{"compound": "MnPd4Au4", "space_group": "I4/mmm, no. 139", "method": "r2SCAN", "principal EFG component V_zz at the Mn site [×10²¹ V/m²]": 0.73, "Mn quadrupolar asymmetry parameter η_Q": 0.00, "absolute value of the nuclear quadrupole coupling constant of manganese [MHz]": 5.79, "max. NQR freq. (Mn) [MHz]": 1.74, "principal EFG component V_zz at the Pd site [×10²¹ V/m²]": 2.30, "Pd quadrupolar asymmetry parameter η_Q": 0.44}
{"compound": "YInAl", "space_group": "P-6m2, no. 187", "method": "r2SCAN", "principal EFG component V_zz at the Y site [×10²¹ V/m²]": -4.34, "Y quadrupolar asymmetry parameter η_Q": 0.00, "principal EFG component V_zz at the In site [×10²¹ V/m²]": 8.65, "In quadrupolar asymmetry parameter η_Q": 0.00, "absolute value of the nuclear quadrupole coupling constant of indium [MHz]": 161, "max. NQR freq. (In) [MHz]": 26.9}